Formula & Space group & System & Method & Eem(Mn²⁺) from r²SCAN+U [eV] \\
\hline
tetragonal NaSrWReO8 & I-4, #82 & ion: Mn2+ & r2SCAN+U, scaled to measurement & 2.53 \\
monoclinic Ca3Mg5F16 & P2/c, #13 & ion: Mn2+ & r2SCAN+U, scaled to measurement & 2.41 \\
trigonal Mg2SnF6 & P-31m, #162 & - & r2SCAN+U, scaled to measurement & 1.97 \\
hexagonal CaTa3NbO11 & P6_322, #182 & - & r2SCAN+U, scaled to measurement & 1.97 \\
monoclinic Mg3Zn5Hf4O16 & P2, #3 & ion: Mn2+ & r2SCAN+U, scaled to measurement & 2.58 \\